DFT results

| crystal | case | functional | migration barrier for 3D diffusion [eV] |
|---|---|---|---|
| rutile germanium dioxide | migration of the phosphorus interstitial, 3+ charge state | r²SCAN | 3.00 |